LaZn3 in Pm-3m
functional: rev-vdW-DF2
volume: 21.9 Å³/atom

ordered W₀.₂₅Mo₀.₇₅C in P6₃/mmc
functional: GGA-PBEsol
volume: 10.3 Å³/atom